Within r²SCAN+rVV10, AgN2O6 in C2/c is found to have a density of 3.16 g/cm³, an energy above the convex hull of competing phases of 52 meV per atom and a crystal binding energy relative to isolated atoms of 3.56 eV per atom.
AgCu4(PO4)3 in C2/c was studied in DFT-r2SCAN, where its ΔE_f equals -1.60 eV per atom.
Within r²SCAN+U, Ca2LaMn3O9 in Pnma is found to have a La 5d orbital occupancy per atom of 1.2, an occupied La 5d band center relative to the Fermi level of -3.95 eV, a La 4f orbital occupancy per atom of 0.2, an occupied La 4f band center relative to the Fermi level of -2.90 eV, a Mn 3d orbital occupancy per atom of 4.8 and an occupied Mn 3d band center relative to the Fermi level of -4.69 eV.
Within DFT-r2SCAN, Mg2Ni2Al in Immm is found to have a Ni–Al nearest-neighbor distance of 2.35 Å and a Mg–Ni nearest-neighbor distance of 2.69 Å.